Computed values

OFR2 gives tetragonal Cu$_{2}$Co$_{8}$NbTa (#115) (1/1 superlattice) (remark: doubtful: it includes the strain energy of another functional's geometry) a formation energy per atom of -0.05 eV per atom. r²SCAN+rVV10 predicts that monoclinic PuBiTl$_{2}$S$_{4}$ (#10) has a calculated bandgap energy of 0.68 eV. a learned potential, on a structure that the potential relaxed and DFT didn't gives rhombohedral In$_{2}$CdBiO$_{6}$ (#146) a volume after relaxation with a machine-learning interatomic potential instead of DFT of 13.33 Å³/atom, a ΔE$_{f}$ with both energy and relaxation from an ML potential instead of DFT of -1.454 eV per atom and a ML-potential decomposition energy (negative if stable, structure relaxed by the potential and not by DFT) of 90 meV atom⁻¹. HSE06 gives PbTiO3 (R-3) a calculated bandgap energy of 3.16 eV.